Sc2PtAg (P4/mmm) | DFT-PBEsol | unit cell volume (4 atoms): 73.04 Å³
Na$_2$CuSbS$_4$ (Amm2) | MACE-MPA-0 (machine-learned potential) (remark: doubtful: it relaxed to a cell whose proportions differ from the given one's by over 8%) | unit cell volume (Z = 2): 409.1 Å³ | volume per atom: 25.57 Å³
Pb2Ni5O12 (P2/m) | r²SCAN+rVV10 | unit cell volume: 249.8 Å³ | number of atoms in the cell: 19
Nd$_2$PdPb (Pnma) | DFT-r2SCAN | unit cell volume (Z = 4): 458.9 Å³ | volume per atom: 28.68 Å³
NbCu (P4/mmm) | r²SCAN+rVV10 | unit cell volume (2 atoms): 29.29 Å³
Zr$_2$CrSi$_6$ (C222) | PET-OMat-S (machine-learned potential) | unit cell volume: 271.5 Å³ | number of formula units Z: 2
chalcopyrite CuAlS$_2$ | DFT-HSE06 | unit cell volume: 298.9 Å³ | number of formula units Z: 4
CuCd$_4$O$_5$ (I4/m) | r²SCANh | unit cell volume (20 atoms): 244.8 Å³
InGaP2 (Aem2) | DFT-PBE | unit cell volume (32 atoms): 766.9 Å³
TaW$_3$Si$_8$ (Pmmm) | MS-PBEl | unit cell volume: 164.2 Å³ | number of formula units Z: 1 | volume per atom: 13.69 Å³
GaP | PBE+D3 | unit cell volume (Z = 4): 161.5 Å³
CoSn$_2$ (I4/mcm) | MACE-MPA-0 (machine-learned potential) | unit cell volume (12 atoms): 222.8 Å³
tetragonal Mo$_2$N | DFT-r2SCAN | unit cell volume: 143.5 Å³ | number of atoms in the cell: 12 | volume per atom: 11.96 Å³
Fr$_3$CuAg$_2$Sb$_2$ (C2/m) | DFT-r2SCAN | unit cell volume (Z = 2): 616.1 Å³ | volume per atom: 38.50 Å³
AlB5N6 (Amm2) | SevenNet-0+D3(BJ) (machine-learned potential) | unit cell volume: 228.2 Å³ | number of formula units Z: 2 | volume per atom: 9.507 Å³
NiTe (R3m) | optB86b-vdW | unit cell volume (hexagonal axes, Z = 9): 343.8 Å³